We ran r²SCAN+U on CrFe7Mo12O48 in No. 1 and found that its unit cell volume is 1105 Å³, its number of atoms in the cell is 68 and its volume per atom is 16.25 Å³. When Mg2SrZn9 in No. 166 is calculated with DFT (r2SCAN), the unit cell volume (hexagonal axes, 36 atoms) is 613.1 Å³. When AgLiS2 in No. 58 is calculated with DFT (LDA), the unit cell volume (8 atoms) is 137.2 Å³. We ran DFT (PBEsol) on CuAlO2 in R-3m and found that its unit cell volume (hexagonal axes) is 110.6 Å³ and its number of atoms in the cell is 12. When cesium iodide (CsI) in No. 225 is calculated with DFT (PBEsol), the unit cell volume (8 atoms) is 446.8 Å³. We ran OFR2 on C2N3V2W3 in No. 187 and found that its unit cell volume is 97.21 Å³ and its number of atoms in the cell is 10. We ran DFT (r2SCAN) on MoS24Sc23Se23Te in No. 1 and found that its unit cell volume (Z = 1) is 1553 Å³ and its volume per atom is 21.57 Å³. We ran r²SCAN+rVV10 on N7NaP4 in No. 15 and found that its unit cell volume is 522.2 Å³ and its number of atoms in the cell is 48. We ran hybrid DFT (HSE06) on Al2Ga3N3Sb2 in No. 160 and found that its unit cell volume (hexagonal axes, 30 atoms) is 505.3 Å³. When HfMoO5 in No. 5 is calculated with DFT (PBEsol), the unit cell volume (28 atoms) is 340.2 Å³. When monoclinic gallium(III) selenide is calculated with DFT (PBEsol), the unit cell volume (Z = 4) is 486.6 Å³ and the volume per atom is 24.33 Å³. When AlNbPt2 in No. 123 is calculated with DFT (LDA), the unit cell volume (Z = 1) is 59.02 Å³ and the volume per atom is 14.76 Å³. We ran DFT (PBEsol) on ordered Ti0.5Zr0.5O2 in No. 166 and found that its unit cell volume (hexagonal axes) is 179.8 Å³ and its number of atoms in the cell is 18. When Co9HgPbTl in No. 107 is calculated with DFT (PBE), the unit cell volume (24 atoms) is 327.8 Å³. When Ca4BiTe2I in I4/mmm is calculated with vdW-DF-cx, the unit cell volume (16 atoms) is 519.1 Å³. When Ag4Au3 in No. 71 is calculated with r²SCAN+SOC, the unit cell volume (14 atoms) is 241.6 Å³.